When lanthanum gallium germanide (La2Ga2Ge) [C2/m] is calculated with r²SCAN, the real dielectric function ε1(633 nm) is 3.4 and the imaginary part of the dielectric constant at a wavelength of 633 nm is 17.
When MgZr2Zn3 [P4/mmm] is calculated with r²SCAN, the real dielectric function ε1(633 nm) is 1.0 and the imaginary part of the dielectric constant at a wavelength of 633 nm is 18.